Computed values

We ran r²SCAN+rVV10 on a neutral Cu vacancy defect (Vac_Cu) in BaCuSb (P63/mmc) (under copper-rich conditions) and found that its unrelaxed formation energy is 0.33 eV and its change of net moment is 0.0 μB.
We ran r²SCAN on FrBePO4 (Pnma) and found that its energy above hull is 0.0 meV/atom, its density is 5.32 g/cm³ and its formation energy with spin-orbit coupling is -2.663 eV/atom.
When a neutral In-on-P antisite (In_P) (site 3 of 4) in In7P4Sb3 (P1) (calculated in a cell of 28 atoms) is calculated with HSE06, the computed gap between filled and empty levels is 0.000 eV.
When a neutral Pd vacancy in Pd4Zn2SnGe (P4/mmm) (32-atom cell, from the pure elements) is calculated with r²SCAN+D3(BJ) (remark: doubtful: it includes the strain energy of another functional's geometry), the defect formation energy is 1.18 eV.
When UNiGa5 (P4/mmm) is calculated with r²SCAN, the bulk modulus is 102 GPa.
When the 119Sn Mössbauer effect in La4SnSb (C2/c) is calculated with r²SCAN, the isomer shift against CaSnO3 or SnO2 (Sn) is 1.95 mm/s, the quadrupole splitting (Sn) is -1.70 mm/s, the field gradient Vzz (Sn) is 20.4 ×10²¹ V/m² and the field gradient's asymmetry (Sn) is 0.17.
We ran HSE06 on Sr2PtZnN (P4/mmm) and found that its lowest optical phonon at the zone centre (negative if imaginary) is 50.65 cm⁻¹.
We ran r²SCAN on c-BN(001) contacted by pentamagnesium digallide and found that its interface energy is 3.68 J/m².
We ran r²SCAN on Ca8Pt2Cu (Cm) and found that its field gradient Vzz (Cu) is 1.81 ×10²¹ V/m², its field gradient's asymmetry (Cu) is 0.88, its quadrupole coupling size (Cu) is 9.64 MHz and its highest NQR line (Cu) is 5.41 MHz.
When CrInTe4 (P2/m) (-3% uniaxial deformation along [010]) is calculated with HSE06 (remark: doubtful: it relaxed to a cell whose proportions differ from the given one's by over 8%), the volume is 29.5 Å³ per atom.
We ran r²SCAN on Y4Ir7Ge6 (Im-3m) and found that its highest vibration at Γ, without the longitudinal shift is 251 cm⁻¹, its lowest optical vibration is 64 cm⁻¹ and its frequency of Y in step with its own copies is 163.6 cm⁻¹.
When Hf2Ni2AlSb (I-42d) is calculated with HISS, the computed band gap is 0.62 eV.
We ran HSE06+D3(BJ) on K3Ga3S3Te2Se (P31m) (in the Tl3Ga3S3Te2Se lattice) (remark: doubtful: a control may not isolate what it is meant to, or may not be quite as described) and found that its computed smallest direct gap is 1.339 eV.
When Ca2Mg3Ag (P63/mmc) is calculated with PET-OMat-S (machine-learned potential) (remark: without LO-TO splitting), the top optical phonon is 289 cm⁻¹.
When Zr3FeB4 (Pmmm) is calculated with r²SCAN (remark: the magnetic order is undecided), the largest atomic moment is 1.96 μB, the magnetisation is 0.12 T, the size of the spin polarisation at Fermi level is 15 % and the lead of parallel spins over the best other order is 1 meV per magnetic atom.
We ran r²SCAN+rVV10 on a palladium(001)/titanium dioxide (110) (brookite type) stack (remark: this method failed a lab check: a work of adhesion's change between two substrates) and found that its work of separation is 1.18 J/m², its work of adhesion (at most twice the metal's surface energy) is 1.18 J/m² and its contact angle is 116 degrees.
We ran r²SCAN+U on MnVO4 (C2/m) and found that its computed least direct gap is 1.60 eV.
We ran r²SCAN on Y3Ru2Zn4 (C2/m) ((001) plane strained biaxially by +1%) and found that its longest distance from Y to its first shell of neighbours is 3.819 Å and its strain normal to the (001) plane is -1.046 %.
We ran r²SCAN+U on BaCuFeF7 (Cc) and found that its net moment is 0.00 μB per atom.
When C12H10Br2CdN4S2 (C2/c) is calculated with r²SCAN+rVV10, the energy above hull is 236 meV/atom, the cohesive energy is 4.78 eV/atom and the density is 2.39 g/cm³.
We ran r²SCAN on Y2RhPt (P4/mmm) and found that its plasma frequency is 5.82 eV, its rms Fermi velocity is 6.82 ×10⁵ m/s, its resistivity times mean free path is 11.0 ×10⁻¹⁶ Ω m², its lowest plasma frequency is 5.64 eV, its highest plasma frequency is 6.15 eV and its resistivity times mean free path along best axis is 10.5 ×10⁻¹⁶ Ω m².
We ran r²SCAN on LaRuIrGe2 (I-4m2) and found that its energy of formation is -0.83 eV per atom.
When Pb3ZrTi2O9 (P4mm) is calculated with mBEEF, the volume is 14.4 Å³ per atom.
When a complex of As replacing N and Ca replacing Ga (As_N–Ca_Ga) in wurtzite GaN (P63mc) is calculated with HSE06 (remark: As_N–Ca_Ga can rearrange into a lower defect; shallow levels aren't counted), the lowest stable charge is -1 e.
When LaBiO4 (P21/c) is calculated with r²SCAN, the field gradient Vzz (La) is 11.8 ×10²¹ V/m², the field gradient's asymmetry (La) is 0.32, the quadrupole coupling size (La) is 59.0 MHz, the highest NQR line (La) is 12.5 MHz, the field gradient Vzz (Bi) is 11.5 ×10²¹ V/m² and the field gradient's asymmetry (Bi) is 0.38.
When Cu2AgZn6 (C2/m) is calculated with r²SCAN, the states at the Fermi level is 0.18 per eV per atom.
We ran r²SCAN+rVV10 on LiYbBi (Pnma) and found that its permittivity at 633 nm (ε1) is 14 and its permittivity at 633 nm (ε2) is 4.8.
We ran r²SCAN on CeRu3Si2 (P6/mmm) and found that its states at the Fermi level is 0.90 per eV per atom.
We ran LDA on Ta3Nb2WC6 (P3m1) and found that its density of states within about 0.4 eV of the Fermi level is 0.376 states/eV per atom.
We ran r²SCAN+SOC on electron carriers in ThCN (C2/m) and found that its Seebeck coefficient at 900 K (doping 1e+18 per cm³) is -756 μV/K, its Seebeck coefficient at 900 K (doping 1e+19 per cm³) is -562 μV/K, its Seebeck coefficient at 900 K (doping 1e+20 per cm³) is -363 μV/K and its Seebeck coefficient at 900 K (doping 1e+21 per cm³) is -166 μV/K.
When Ti15TcN8 (Imm2) is calculated with r²SCAN, the volume is 12.2 Å³ per atom.
We ran r²SCAN on Ir3In2Al (P4/mmm) ((001) plane strained biaxially by +1.2%) and found that its computed band gap is 0.00 eV.